DFT results

Au2InGaSe4 in I222 | r2SCAN+rVV10 | conventional cell volume: 403.2 Å³ | number of formula units Z: 2
ZnCd3TeSe3 in R3m | PBE0-1/3 | conventional cell volume (hexagonal axes): 686.6 Å³ | number of atoms in the cell: 24
Ba2O3 in I41md | PBEsol | conventional cell volume: 368.7 Å³ | number of atoms in the cell: 20
BaNbO3 in Pm-3m | SevenNet-0 (machine-learned potential) | conventional cell volume: 71.73 Å³ | number of atoms in the cell: 5
CaTeO3 in P21/c | r2SCAN+rVV10 | conventional cell volume: 987.0 Å³ | number of atoms in the cell: 60 | volume per atom: 16.45 Å³
LiSr2Mg2N3 in P3m1 | r2SCAN | conventional cell volume: 114.6 Å³ | number of formula units Z: 1
Ta2WMo3 in P4/mmm | r2SCAN | conventional cell volume: 98.16 Å³ | number of formula units Z: 1
Mg3P2 in P-3m1 | r2SCAN | conventional cell volume (Z = 1): 96.69 Å³